DFT results

Na3AgO2 (Ibam) by DFT (r2SCAN) -> Fröhlich α (electrons) 1.69, polaron binding energy for electrons 88 meV, m*_pol (electron) 0.94 m_e, Fröhlich α (holes) 2.07, hole polaron binding energy 109 meV, m_pol (holes) 1.4 m_e
SrGa2(P2O7)2 (P-1) by DFT (r2SCAN) -> Fröhlich α (electrons) 3.04, polaron binding energy for electrons 172 meV, m*_pol (electron) 0.95 m_e, Fröhlich α (holes) 9.82, average LO phonon energy 54 meV